Calculations on CaF6RbSc (No. 46) with r2SCAN yield a net magnetic moment of 0.00 μB per formula unit. Calculations on H4MnAs3NS6 (R3) with HSE06 (remark: other calculations of this phase find no net moment) yield a magnetic moment per formula unit of 5.00 μB. With r2SCAN, we obtain for Ag2AsMn2S6 (No. 5) (remark: doubtful: the cells may differ in a second way, such as a distortion that only some of them made, so their differences needn't come from the stated change; another spin order may be lower) a net magnetic moment of 7.00 μB/formula unit. With r2SCAN, we obtain for YFe2AlC (Cmcm) a magnetic moment of 0.00 μB per formula unit. Calculations on NiSc2Si3 (No. 59) with r2SCAN yield a net magnetic moment per formula unit of 0.00 μB. With r2SCAN, we obtain for Ca2MgPt3 (No. 166) a total magnetic moment of 0.00 μB per formula unit. Calculations on BaO5Zn4 (No. 65) with r2SCAN yield a magnetic moment of 0.00 μB per formula unit. Calculations on IrO6RhSr (No. 163) with TASK (remark: other calculations of this phase find no net moment) yield a total magnetic moment per formula unit of 2.02 μB. Calculations on KBOC (No. 160) with PBE yield a net magnetic moment of 0.00 μB/formula unit. With PBE, we obtain for MnNbSi (No. 189) (remark: other calculations of this phase find no net moment) a magnetic moment per formula unit of 0.68 μB. With r2SCAN, we obtain for OPrSbZn (No. 129) (remark: doubtful: the cell isn't fully relaxed; other calculations of this phase find no net moment) a total magnetic moment of 2.06 μB per formula unit. Calculations on K3NiO4 (No. 42) with r2SCAN+U yield a magnetic moment of 5.00 μB per formula unit. Calculations on thallium indium ditelluride (No. 119) with r2SCAN+rVV10 yield a total magnetic moment per formula unit of 0.00 μB. Calculations on BaFe2Nb2(PO4)6 (P21/c) with r2SCAN+U yield a net moment of 0.00 μB per formula unit. With optB86b-vdW+SOC, we obtain for CrHfPt4 (No. 47) (remark: not the ground state) a magnetic moment of 1.92 μB/formula unit. Calculations on CaU2O6 (P-3m1) with r2SCAN (remark: the magnetic order is undecided) yield a total spin moment of 2.00 μB per formula unit.